According to HSE06 + SOC, negative charge carriers (e⁻) in Ag$_{2}$Bi$_{2}$O$_{2}$SeS [No. 99] has a maximum PF/τ at 300 K with a Seebeck coefficient of at least 100 μV/K in magnitude of 2.1 ×10¹⁰ W/(m K² s), a maximum PF/τ at 600 K with a Seebeck coefficient of at least 100 μV/K in magnitude of 7.5 ×10¹⁰ W/(m K² s) and a maximum PF/τ at 900 K with a Seebeck coefficient of at least 100 μV/K in magnitude of 15 ×10¹⁰ W/(m K² s).
At the r2SCAN+rVV10 level, Ge$_{2}$ON$_{2}$(100) (Cmc2$_{1}$) deposited on ScAlN$_{2}$(100) (Pmc2$_{1}$) [wurtzite (11-20)] shows a work of separation of 3.24 J m-2, a shortest nearest-neighbour distance across the interface of 1.81 Å and an interfacial dipole shift of 2.45 eV.
At the r2SCAN with HSE06 band edges level, a vacant oxygen site (VO) in double perovskite NaCa$_{2}$IO$_{6}$ (4e site (0.18, 0.17, 0.45)) (remark: further charges may be stable) shows a zero-phonon transition energy for electron capture by the q = +1 defect of 2.75 eV, a structural relaxation energy after a defect of charge +1 captures an electron of 1.49 eV, an E$_{em}$ (radiative e⁻ capture, initial charge +1) of 1.26 eV and an emission bandwidth at 300 K for electron capture by a center of charge +1 of 0.77 eV.
According to DFT-r2SCAN, La2H4S [R-3m] (at 300 K) has an a-axis lattice thermal conductivity of a single 100 nm grain of 12 W/(m K), an intragranular κ$_{lat}$ along the b axis (grain size 100 nm) of 12 W/(m K) and a lattice thermal conductivity along the c axis within a single 100 nm grain of 5.4 W/(m K).
At the TASK level, TaV$_{2}$MoO$_{6}$ [No. 146] (5 GPa) (remark: doubtful) shows a highest spin moment of any atom of 2.472 Bohr magnetons.
According to DFT-r2SCAN, VMo [No. 74] has an ω$_{p}$ of 6.40 eV, a v$_{F}$,rms of 5.81 ×10⁵ m/s, a ρ$_{0λ}$ product of 7.52 ×10⁻¹⁶ Ω m², a ħω_p,min of 5.53 eV, a maximum plasma energy ħω_p of 7.04 eV and a ρ × λ (best axis) of 6.42 ×10⁻¹⁶ Ω m².
According to r2SCAN+U, a neutral vacant fluorine site (VF) in Cr$_{2}$F$_{5}$ (dichromium pentafluoride) [No. 15] (8f position, fractional coordinates 0.13, 0.22, 0.68, fluorine-rich environment) has a ΔM$_{tot}$ of 1 Bohr magnetons.
At the DFT-r2SCAN level, the 99Ru Mössbauer resonance in Hf$_{2}$MnRu [No. 225] shows a η of the EFG at Ru of 0.00.
At the DFT-HSE06 level, a zirconium–zirconium defect pair (ZrSc–ZrSc) in C-type scandium sesquioxide shows an E$_{bind}$ for (Zr$_{\mathrm{Sc}}$–Zr$_{\mathrm{Sc}}$)$^{2+}$ formed from Zr$_{\mathrm{Sc}}^{+}$ + Zr$_{\mathrm{Sc}}^{+}$ (energy released on pairing) of -0.27 eV, an E$_{bind}$ for (Zr$_{\mathrm{Sc}}$–Zr$_{\mathrm{Sc}}$)$^{0}$ formed from Zr$_{\mathrm{Sc}}^{-}$ + Zr$_{\mathrm{Sc}}^{+}$ (energy released on pairing) of 0.69 eV, an E$_{bind}$ for (Zr$_{\mathrm{Sc}}$–Zr$_{\mathrm{Sc}}$)$^{-}$ formed from Zr$_{\mathrm{Sc}}^{-}$ + Zr$_{\mathrm{Sc}}^{0}$ (energy released on pairing) of 0.42 eV and an E$_{bind}$ for (Zr$_{\mathrm{Sc}}$–Zr$_{\mathrm{Sc}}$)$^{2-}$ formed from Zr$_{\mathrm{Sc}}^{-}$ + Zr$_{\mathrm{Sc}}^{-}$ (energy released on pairing) of 0.00 eV.
According to r2SCAN+rVV10 shifted to the HSE06 gap, gamma-Hf(H$_{2}$PO$_{4}$)(PO$_{4}$)·2H$_{2}$O has an optical absorption edge at 1 μm⁻¹ (direct transitions only) of 7.45 eV, a calculated absorption threshold measured from the band-gap energy of 0.13 eV, an optical absorption edge at 10 μm⁻¹ (direct transitions only) of 7.60 eV, an α$_{direct}$ at λ = 589 nm of 0.00 per μm and an ideal PCE at 0.5 μm absorber thickness (direct transitions only) of 0.0 %.
At the PET-OMat-S (machine-learned potential) level, V$_{4}$AuC$_{2}$P [No. 187] shows a G$_{VRH}$ of 89.33 GPa, a Hill-averaged Young's modulus of 231.3 GPa, a C11 of 306.4 GPa, a C12 of 103.0 GPa, a C13 of 145.2 GPa and a C33 of 294.9 GPa.
At the r2SCAN+U shifted to the HSE06 gap level, Li$_{2}$Fe$_{3}$SnO$_{8}$ [No. 9] shows a static refractive index n(0) of 2.40, an ε$_{∞}$ of 5.76, a refractive index at a wavelength of 589 nm of 2.12, a long-wavelength refractive-index anisotropy of 0.353, a birefringence (λ = 589 nm) of 0.761 and an optical absorption edge at 1 μm⁻¹ (direct transitions only) of 1.55 eV.
According to ensemble Monte Carlo (on r2SCAN's valleys corrected by HSE06), normal spinel magnesium orthostannate (bands: hse06, direction: fastest, kelvin: 300, field: 100, length: 50) has a peak drift velocity v$_{p}$ of electrons of 2.34 10⁷ cm/s, a field E at which electron v$_{d}$ reaches 90% of v$_{max}$ of 410 kV/cm, a drift velocity of electrons in an electric field of 100 kV/cm of 1.18 10⁷ cm/s, an electron ⟨E⟩ at 100 kV/cm of 0.057 eV, a transient electron drift velocity averaged over the initial 50 nm at 100 kV/cm of 1.11 10⁷ cm/s and a μ$_{e}$ along the field (Monte Carlo) of 240 cm²/(V s).
At the r2SCAN with HSE06 band edges level, a lanthanum-for-yttrium substitution (LaY) in YF$_{3}$ (yttrium(III) fluoride) [No. 176] shows an acceptor level (-/0) above E$_{v}$ of 9.83 eV and an acceptor level (-/0) below E$_{c}$ of 0.60 eV.
According to r2SCAN+rVV10, amorphous Ge42Te58 (remark: a learned potential made the glass) has a mass density (ρ) of 5.57 g/cm3.
According to DFT-HSE06, Na$_{3}$TeF [No. 221] (ε$_{biax}$ = +1% in the (001) plane) has a volume per atom of 20.9 Å³ per atom.